Calculated properties

[HSE06] Au5Ag2Cu in C2/m, neutral Cu interstitial, 32-atom cell: DOS within ~0.4 eV of E_F = 0.245 states/eV per atom